DFT results

When the neutral Al vacancy (9-fold site) in FeAl3Si2 (I4cm) (supercell of 24 atoms) is calculated with vdW-DF-cx, the density of states within about 0.4 eV of the Fermi level is 0.350 states/eV per atom. When CsPbTeF (P-6m2) is calculated with r2SCAN, the density is 6.14 g/cm³, the energy above competing phases is 98 meV/atom and the cohesive energy is 3.24 eV/atom. When tetragonal MoSi2(110) on a β-YSF(0001) substrate is calculated with r2SCAN+rVV10 (remark: this method failed a lab check: work of separation), the work of separation is 0.651 J/m². We ran r2SCAN shifted to the HSE06 gap on MnCm6Si2S14 (P3) and found that its refractive index at long wavelengths is 2.58, its electronic permittivity is 6.65, its refractive index at 589 nm is 2.74, its birefringence at long wavelengths is 0.016, its birefringence at 589 nm is 0.024 and its onset of direct absorption at 1 per μm is 2.65 eV. We ran r2SCAN on Cd2ZnTe3 (P3m1) and found that its lowest optical phonon at the zone centre (negative if imaginary) is 27.34 cm⁻¹. When ordered In0.2Ga0.8P0.6Sb0.4 (R3m) (-1.5% biaxial strain parallel to (0001)) is calculated with r2SCAN, the lowest optical phonon at the zone centre (negative if imaginary) is 38.74 cm⁻¹. We ran r2SCAN on Ba4Ge5Si2 (P2/m) and found that its interband ε2 (3 eV) is 11 and its interband ε2 (5 eV) is 7.5. We ran r2SCAN on HfZrB4 (P6/mmm) and found that its mean interband ε2 from 800 to 2500 nm is 25. We ran LDA on ScInTe2 (P6_3/mmc) and found that its lowest optical phonon at the zone centre (negative if imaginary) is 39.16 cm⁻¹. When Hf2N2Se (P-3m1) (temp. 300 K) is calculated with r2SCAN, the lattice thermal conductivity is 15 W/(m K), the isotopically pure lattice thermal conductivity is 17 W/(m K), the lattice thermal conductivity in 100 nm grains is 11 W/(m K), the lattice thermal diffusivity is 6.9 mm²/s, the isochoric heat capacity is 2.22 MJ/(m³ K) and the heat capacity weighted anharmonic linewidth percent of frequency is 0.66. We ran HSE06+SOC on electrons in Sr7W4O19 (C2/m) and found that its highest power factor over relaxation time (300 K) is 14 ×10¹⁰ W/(m K² s), its highest power factor over relaxation time (600 K) is 24 ×10¹⁰ W/(m K² s) and its highest power factor over relaxation time (900 K) is 27 ×10¹⁰ W/(m K² s). When Sc5Zr (P-62m) is calculated with r2SCAN, the field gradient Vzz (Zr) is 4.01 ×10²¹ V/m², the field gradient's asymmetry (Zr) is 0.00, the quadrupole coupling size (Zr) is 17.1 MHz and the highest NQR line (Zr) is 5.12 MHz. We ran r2SCAN on PrPt3B (P4mm) and found that its elastic constant (C11) is 257 GPa, its elastic constant (C12) is 157 GPa, its elastic constant (C13) is 139 GPa, its elastic constant (C33) is 260 GPa, its elastic constant (C44) is 57.7 GPa and its elastic constant (C66) is 113 GPa. We ran HSE06 on interstitial H complexed with the W vacancy in 2H-WS2 (remark: v_W–H_i(-3) may not be converged; at or just beyond a band edge in HSE06) and found that its transition level above valence band (-2/-3) is 1.50 eV and its transition level below conduction band (-2/-3) is 0.01 eV. When Li5GaF8 (P4_332) is calculated with HSE06, the calculated least direct gap is 8.99 eV and the calculated band gap with spin-orbit coupling is 8.97 eV. We ran r2SCAN+rVV10 on MgSnO2(OH)2 (Pm) and found that its formation energy is -1.9 eV/atom. We ran HSE06 on the Ir 4f7/2 core level of BaIr2B2 (I4/mmm) and found that its binding energy from the Fermi level is 60.17 eV. We ran r2SCAN+U on Sr2CrSbO6 (P2_1/c) and found that its field gradient Vzz (Sr) is -3.41 ×10²¹ V/m², its field gradient's asymmetry (Sr) is 0.04, its quadrupole coupling size (Sr) is 25.2 MHz, its highest NQR line (Sr) is 4.20 MHz, its field gradient Vzz (Cr) is 0.21 ×10²¹ V/m² and its field gradient's asymmetry (Cr) is 0.17. When NaAlSbH (P6_3mc) is calculated with HSE06, the lowest optical phonon at the zone centre (negative if imaginary) is 40.29 cm⁻¹. We ran r2SCAN+rVV10 on Cs4Sm3TmSe8 (R-3m) and found that its volume is 33 Å³/atom. When ordered Hf0.5Ti0.5Ir (Cmcm) is calculated with r2SCAN, the resistivity times mean free path along worst axis is 15.7 ×10⁻¹⁶ Ω m². When ScFe3Co8Ga4 (R-3m) is calculated with r2SCAN, the field gradient Vzz (Sc) is -0.35 ×10²¹ V/m², the field gradient's asymmetry (Sc) is 0.00, the quadrupole coupling size (Sc) is 1.87 MHz and the highest NQR line (Sc) is 0.401 MHz. When NaLuGeO4 (Pnma) is calculated with r2SCAN, the mean Bader basin volume (Na) is 8.2 Å³, the mean Bader basin volume (Lu) is 12.3 Å³, the mean Bader basin volume (Ge) is 7.9 Å³ and the mean Bader basin volume (O) is 16.2 Å³. We ran r2SCAN+rVV10 on C10H14Cu2I2N4Se2 (P2_1/c) and found that its field gradient Vzz (Cu) is -0.95 ×10²¹ V/m², its field gradient's asymmetry (Cu) is 0.82, its quadrupole coupling size (Cu) is 5.06 MHz, its highest NQR line (Cu) is 2.80 MHz, its field gradient Vzz (Se) is 52.9 ×10²¹ V/m² and its field gradient's asymmetry (Se) is 0.67.